First-principles data

Task: estimate the DFT (r2SCAN) result for intermetallic Er5Ru2Zn2 (space group I4/mmm).
Answer: cell volume (Z = 2) 384.1 Å³ and volume per atom 21.34 Å³

Task: estimate the r2SCANh result for lead oxide (PbO) (space group P4/nmm).
Answer: cell volume (Z = 2) 84.80 Å³

Task: estimate the DFT (r2SCAN) result for CaSc2Ir3 (space group P4/mmm).
Answer: cell volume 105.0 Å³, number of formula units Z 1 and volume per atom 17.50 Å³

Q: What does SevenNet-0+D3(BJ) (machine-learned potential) give for barium bismuth tantalum oxide (Ba4BiTaO8) (space group Cmmm)?
A: The cell volume (Z = 2) is 505.6 Å³.

Task: estimate the hybrid DFT (HSE06) result for Rb2Cd(SeO3)2 (space group R-3m).
Answer: cell volume (hexagonal axes, 33 atoms) 576.2 Å³ and volume per atom 17.46 Å³

Task: estimate the DFT (PBEsol) result for rubidium gold iodide (Rb2AuI) (space group R-3m).
Answer: cell volume (hexagonal axes, Z = 3) 534.9 Å³ and volume per atom 44.57 Å³

Task: estimate the hybrid DFT (HSE06) result for MgPb4S2Se3 (space group R3m).
Answer: cell volume (hexagonal axes) 792.1 Å³ and number of formula units Z 3

Q: What does DFT (r2SCAN) give for intermetallic VMn2 (space group I4/mmm)?
A: The cell volume (Z = 2) is 83.94 Å³.